formula, symmetry, theory, volume of the conventional unit cell (Z = 1) [Å³]
lithium titanium tungsten oxide Li2TiWO6, P4/mmm, DFT (PBEsol), 112.9